crystal	space group	theory	bulk modulus K [GPa]
LaAl(BO3)2	R-3	r²SCAN	164